crystal; symmetry; functional; result
La3Co2Al3; C2/m; r2SCAN meta-GGA; "number of electrons in occupied 3p states per Al atom 2.1; mean energy of the filled aluminum 3p states measured from the Fermi level -1.93 eV"
Y2AlGe2; Immm, No. 71; r2SCAN meta-GGA; "number of electrons in occupied 4p states per Ge atom 3.0; mean energy of the filled germanium 4p states measured from the Fermi level -2.81 eV"